First-principles data

[HSE06 hybrid DFT] AlGaSi2O6 (P31m): volume of the unit cell = 113.5 Å³, number of atoms in the cell = 10, volume per atom = 11.35 Å³
[DFT (PBEsol)] SnCd5Se3TeS2 (Cm): volume of the unit cell (24 atoms) = 543.6 Å³
[DFT-LDA] Hf3STe5 (P3m1): volume of the unit cell (9 atoms) = 236.9 Å³, volume per atom = 26.33 Å³
[r2SCAN meta-GGA] Ta5W3 (Im-3m): volume of the unit cell = 273.4 Å³, number of formula units Z = 2
[SevenNet-0 (machine-learned potential)] Pd4Se (P-421c): volume of the unit cell = 163.1 Å³, number of formula units Z = 2
[DFT-LDA] Ag5Sn (R32): volume of the unit cell (hexagonal axes, 18 atoms) = 309.6 Å³, volume per atom = 17.20 Å³
[DFT (PBEsol)] WSnS3Te (Imm2): volume of the unit cell = 611.0 Å³, number of formula units Z = 4
[DFT (PBEsol)] InAl4N4Sb (I-4): volume of the unit cell (Z = 2) = 279.5 Å³